formula & symmetry & functional & result \\
\hline
Sr2Nb2O7(010)/HgCdTe2(100) [zincblende (110)] interface & - & r2SCAN+rVV10 with HSE06 band edges & valence offset (film less substrate) -2.36 eV; conduction offset (film less substrate) 1.26 eV \\
Sr2NiPtO6 & P21/c & r2SCAN+U & quadrupole coupling size (Ni) 0.382 MHz; highest NQR line (Ni) 0.210 MHz \\